rubidium iron tin bromide RbFe2SnBr8 (P1, #1)
functional: r²SCAN+U+rVV10
average Bader volume of Rb: 29.8 Å^3
average Bader volume of Fe: 13.2 Å^3
average Bader volume of Sn: 24.7 Å^3
average Bader volume of Br: 39.1 Å^3

C3H3InO6 (P63, #173), native H interstitial (H_i), in equilibrium with the competing phases the host would decompose into
functional: r²SCAN+rVV10 with HSE06 band edges
formation energy for EF in the middle of the band gap: 1.25 eV

TlBr3 (C2/m)
functional: r²SCAN+rVV10
second-order elastic constant C46: -1.9 GPa

potassium aluminum fluoride KAlF4 (P4/mmm, #123), electrons as charge carriers
functional: HSE06 + SOC
Seebeck coefficient α for a doping density of 1e+18/cm³ at 900 K: -559 μV/K
Seebeck coefficient α for a doping density of 1e+19/cm³ at 900 K: -362 μV/K
Seebeck coefficient α for a doping density of 1e+20/cm³ at 900 K: -176 μV/K

InGaB2N4 (I-42m, #121)
functional: PBEsol
remark: without LO-TO splitting
highest phonon wavenumber at q = 0 (without LO–TO splitting): 897 1/cm

Ca2Au5Ga2 (P4/mmm)
functional: r2SCAN
450 nm reflectance: 64 %
550 nm reflectance: 68 %
633 nm reflectance: 72 %
650 nm reflectance: 72 %

BaSr2In4 intermetallic (Immm, #71)
functional: r2SCAN
ε2 at 0.5 eV excluding the intraband (Drude) term: 14
ε2 at 0.75 eV excluding the intraband (Drude) term: 13
ε2 at 1 eV excluding the intraband (Drude) term: 17
ε2 at 1.25 eV excluding the intraband (Drude) term: 19
ε2 at 1.5 eV excluding the intraband (Drude) term: 21
ε2 at 2 eV excluding the intraband (Drude) term: 20

TaV2Mn intermetallic (Immm, #71)
functional: HISS
remark: without LO-TO splitting
highest phonon wavenumber at q = 0 (without LO–TO splitting): 356 1/cm